Computed values

1. melt-quenched amorphous (In2O3)0.786(SnO2)0.125(SiO2)0.089: r²SCAN with HSE06's shift (remark: a learned potential made the glass) refractive index at a wavelength of 633 nm 2.097
2. pyrite-type platinum dinitride, biaxial ε_∥ = -1.6%, (001) plane: DFT-LDA conduction-band effective mass 0.55 m_0
3. BaCuSeF (P4/nmm), Se vacancy: r²SCAN with HSE06 band edges ε(0/2+) − E_v 0.57 eV, E_c − ε(0/2+) 1.98 eV, acceptor ionization energy (1-/0) 1.94 eV, E_c − ε(1-/0) 0.61 eV, ε(2-/1-) − E_v 2.15 eV, E_c − ε(2-/1-) 0.40 eV
4. La2NBr2F (Ibam), V_N: HSE06 hybrid DFT (remark: further charges may be stable) ε(2+/3+) − E_v 1.47 eV, E_c − ε(2+/3+) 2.29 eV, ε(1+/2+) − E_v 2.45 eV, E_c − ε(1+/2+) 1.31 eV
5. Y3MgAgAu2In2 (Amm2): r2SCAN meta-GGA In 5s orbital occupancy per atom 1.3, E_F-referenced center of mass of the occupied In 5s partial DOS -5.86 eV, In 5p orbital occupancy per atom 2.6, E_F-referenced center of mass of the occupied In 5p partial DOS -2.46 eV
6. RbMnZnH6 (P-6m2): r2SCAN meta-GGA E above hull 57 meV/atom, cohesion energy 2.25 eV atom⁻¹, mass per unit volume 3.38 g/cm^3
7. Ti2Te2S (P21/m): r2SCAN meta-GGA T_Curie 123 K, mean-field ordering temperature 223 K, total magnon bandwidth W_mag 341 meV
8. Pm-3m NiAl(111) on a R-3m Bi2Te3(0001) substrate: r²SCAN+rVV10 shortest nearest-neighbour distance across the interface 2.42 Å
9. aeschynite-type YCrWO6, (210)-oriented surface, top layer O (out of 7 O), then 3 O, O, YW, Cr, CrW, 6 O (out of 7 O) and O: r²SCAN+U shift of the outer O atoms toward the vacuum, relative to the slab midplane 0.16 Å
10. C14H6CrO6S (P-1): r²SCAN+rVV10 shifted to the HSE06 gap 589 nm refractive index along an indicatrix axis inclined at 6° to a 1.91, 589 nm refractive index for polarization 43° off the c-axis 2.11, index of refraction at 589 nm along a principal axis tilted 39° from b 3.10
11. ScPSe4 (P-1): r²SCAN + spin-orbit coupling (remark: The undoped crystal's own electrons and holes change the coefficient by 10 μV/K or more up to 10¹⁸ per cm³ at 900 K, and the second set's often at heavier doping and lower temperature too. Those values hang on the gap, and on giving electrons and holes the same relaxation time. r2SCAN usually makes a gap too narrow. HSE06 gives these bands a gap of 1.72 eV) thermoelectric power of the undoped crystal at 600 K -256 μV/K, thermoelectric power of the undoped crystal at 900 K -205 μV/K
12. Na2MgSnSe4 (C2): r²SCAN+rVV10 E above hull 35 meV/atom, cohesion energy 3.35 eV atom⁻¹, mass per unit volume 4.04 g/cm^3, energy of formation including the spin-orbit interaction -1.054 eV atom⁻¹